Simulation summary

| crystal | space group | system | method | remark | result |
|---|---|---|---|---|---|
| SrAg₂GeSe₄ | I222 | - | r2SCAN+rVV10 | - | shear modulus 16 GPa; Young's modulus 43 GPa |
| holmium digallide | P6/mmm | - | DFT-r2SCAN | - | phonon-limited resistivity at 300 K along the best direction in r2SCAN 25.06 μΩ cm; ratio of the highest to the lowest resistivity by direction in r2SCAN 2.07; phonon-limited resistivity at 77 K by Ziman's formula in r2SCAN 6.50 μΩ cm; rise of the phonon-limited resistivity with temperature at 300 K in r2SCAN 0.344 % per K; Drude lifetime of the electrons at 300 K in r2SCAN 6.5 fs; plasma energy in r2SCAN 4.98 eV |
| LaMg₄Zn | P6̄2m | - | DFT-r2SCAN | metallic, and in good metals electrons carry most of the heat | bulk over shear modulus 1.72; longitudinal sound speed 4.73 km/s; transverse sound speed 2.71 km/s; mean sound speed 3.01 km/s; Debye temperature 311 K; minimum lattice thermal conductivity 0.68 W/(m K) |
| Ga₂Al₂B₃Sb₇ | I4̄m2 | - | DFT-PBEsol | - | bulk modulus 68 GPa |
| Sr₂AuSn | P4/mmm | - | DFT-r2SCAN | - | colour CIELAB (L*) 75; colour CIELAB (a*) 11; colour CIELAB (b*) 9; colour CIELAB (C*) 14 |
| Zr12CuAl3 | P4/mmm | - | DFT-r2SCAN | - | volume 20.7 Å³/atom |
| Y₃Rh₂In₄ | P6̄ | - | DFT-r2SCAN | - | electrons per atom (filled shells, In 5p) 2.2; band centre from the Fermi level (filled shells, In 5p) -2.44 eV |
| SrSnO3 | Cmcm | interstitial Sn | DD-RSH-CAM | further charges may be stable | transition level above valence band (+4/+2) 2.63 eV; transition level below conduction band (+4/+2) 2.84 eV; transition level above valence band (+2/0) 4.95 eV; transition level below conduction band (+2/0) 0.52 eV |
| NaPuAs₂O₇ | P1 | - | r2SCAN+U | - | theoretical least direct gap 2.18 eV; theoretical band gap with spin-orbit coupling 2.01 eV |
| Cr₅B₃ (112)/Sr₃As₄ (010) | - | - | r2SCAN+rVV10 | - | shortest distance across 2.14 Å; interface dipole 1.64 eV |
| Rb₂GaPu₃O₁₂ | C2/m | - | DFT-r2SCAN | - | magnetisation 0.11 T |
| Cs3Mg2Cl7 | I4/mmm | - | r2SCAN+rVV10 | - | mean phonon frequency (Cs) 63 cm-1; mean phonon frequency (Mg) 225 cm-1; mean phonon frequency (Cl) 149 cm-1 |
| Fm-3m PtIn2(111) on R-3m Ba2NF(0001) | - | - | r2SCAN+rVV10 | - | shortest distance across 2.27 Å; interface dipole 1.39 eV |
| Pm-3m LaZn(111) on I41/amd ThSiO4(110) | - | - | r2SCAN+rVV10 with HSE06 band edges | this method failed a lab check: a barrier's change between two metals on one substrate | electron barrier 1.71 eV; hole barrier 5.09 eV |
| Zn₃Ga₂Al₂ | P1̄ | - | DFT-r2SCAN | - | shear modulus 17.3 GPa; Young's modulus 47.9 GPa; Poisson ratio 0.39; density 5.47 g/cm³; hydrostatic bulk modulus 69.7 GPa; universal anisotropy index 9.8 |
| Y₂ScAuC | P4/mmm | - | DFT-r2SCAN | - | log moment slope with log volume 17.9; hydrostatic bulk modulus 92.9 GPa |